Formula	Space group	Functional	Volume-normalised absorption cross-section of a small spherical particle in water over 400–700 nm [μm²/μm³]	Volume-normalised absorption cross-section of a small spherical particle in water over 700–1350 nm [μm²/μm³]
Sn<sub>4</sub>PtPdLa<sub>2</sub>	Amm2	r2SCAN	16	6.7
BaCaGa2Al2	P-3m1	r2SCAN	16	7.9